First-principles data

| Crystal | Space group | System | experiment | Theory | Computed band gap E_g [eV] |
|---|---|---|---|---|---|
| C8H17N3O4 | P2_1 | - | - | HSE06 hybrid DFT | 6.2 |
| Ac3CrN5 | I4/mcm | - | - | HSE06 hybrid DFT | 1.2 |
| AuCa3Ge3 | C2/m | - | - | r2SCAN meta-GGA | 0.0 |
| CuPuRbS3 | Cmcm | - | - | r2SCAN+rVV10 | 0.3 |
| Ag2I3O11V | Pbca | structure relaxed with r2SCAN+rVV10 | - | PBE0 | 2.8 |
| Rb2Te2 | P63/mmc | - | - | HSE06 hybrid DFT | 1.6 |
| Cu3Sn(PO4)4 | Pm | - | - | HSE06 hybrid DFT | 1.4 |
| Sc2Se3 | Fddd | uniaxial strain ε = +1.5% along [001] | unstrained Sc2Se3 (Fddd): band gap 2.13 eV | HSE12s | 1.5 |
| RbTiPo2 | C2/c | - | - | r2SCAN+rVV10 | 0.9 |
| CCoCrFeY | Pmmm | biaxial ε_∥ = -3%, (001) plane | - | optPBE-vdW | 0.0 |
| AuMgO6Se2 | C2/m | - | - | HSE06 hybrid DFT | 2.3 |
| Al4Br6CO | R3m | - | - | r2SCAN+D3(BJ) | 2.4 |
| Hf2Fe3Si4 | Cmce | - | - | r2SCAN meta-GGA | 0.0 |
| Al2PdPt8 (100) | C2/m | d_slab = 13.3 Å | - | HSE06 hybrid DFT | 0.0 |
| n = 2 Ruddlesden–Popper O7Sr3Ti2 | - | using the r²SCAN-relaxed structure | band gap 3.2 eV (layered perovskite) | LC-ωPBE | 8.7 |
| AgNbRb2Se4 | Fddd | - | - | r2SCAN+rVV10 | 2.0 |
| O6SeSrV | P-31c | - | - | HSE06 hybrid DFT | 3.0 |
| ordered Hf0.5Zr0.5Sb0.5As0.5 | P-3m1 | - | - | r2SCAN meta-GGA | 0.0 |
| C16H11BrO2 | P-1 | - | - | r2SCAN+rVV10 | 2.8 |
| ordered K0.5Li0.5Br | Cmcm | - | - | HSE06 hybrid DFT | 5.6 |
| BiMg30NiO32 | Pmmm | - | - | r2SCAN+U | 1.2 |
| Lu7Ni2Te2 | Imm2 | - | - | r2SCAN meta-GGA | 0.0 |
| AgIn2SbTe2 | I-4m2 | - | - | CAM-B3LYP | 2.7 |
| ordered PbSe0.25S0.75 | Pm-3m | - | - | HSE06 hybrid DFT | 0.8 |